r²SCAN with HSE06 band edges run on zircon-type HfSiO4, missing O atom, at the chemical potential limit most favorable to the defect (remark: further charges may be stable) finished: formation energy with Fermi level at valence band top (charge +2) = -4.36 eV, formation energy with Fermi level at valence band top (charge +1) = -1.54 eV, formation energy with Fermi level at valence band top (charge 0) = 1.53 eV